Within r²SCAN+rVV10, MgCa3Te4 (R-3m) is found to have a conventional cell volume (hexagonal axes, 24 atoms) of 729.8 Å³ and a volume per atom of 30.41 Å³.